Crystal; Space group; Theory; Principal refractive index at 589 nm (axis inclined 5° to c); Refractive index nb at 589 nm; Refractive index at 589 nm for light polarized almost perpendicular to the bc plane
RbCoVSe3; P21/m; r²SCAN shifted to the HSE06 gap; 3.88; 2.72; 2.52